First-principles data

Cu3Mg (Pm-3m), on the lattice of Cu3Ag by SevenNet-0 (machine-learned potential) -> bulk modulus B0 93 GPa
tetragonal Ni12MnSb3 (P4/mmm) by PBEsol -> bulk modulus B0 196 GPa